{"compound": "Ta0.722V0.278Si2", "space_group": "P6222, #180", "system": "random alloy", "method": "r2SCAN", "ΔE_mix [meV/atom]": 16.3, "enthalpic interaction parameter [eV per shared site]": 0.244, "net magnetic spin moment μ_spin [Bohr magnetons per atom]": 0.00, "ρ_calc [g/cc]": 7.99, "(V − V_Vegard)/V_Vegard [%]": 0.5}
{"compound": "Cu2Cd0.5Zn0.5GeTe4", "space_group": "I-42m", "system": "random alloy", "method": "r2SCAN+rVV10", "ΔE_mix [meV/atom]": 1.0, "enthalpic interaction parameter [eV per shared site]": 0.033, "ρ_calc [g/cc]": 6.04, "(V − V_Vegard)/V_Vegard [%]": 0.0}
{"compound": "Ca0.5Y0.5VO3", "space_group": "Pnma, #62", "system": "random alloy", "method": "r2SCAN+U", "ΔE_mix [meV/atom]": -4.1, "enthalpic interaction parameter [eV per shared site]": -0.082, "net magnetic spin moment μ_spin [Bohr magnetons per atom]": 0.30, "ρ_calc [g/cc]": 4.93, "(V − V_Vegard)/V_Vegard [%]": -0.2}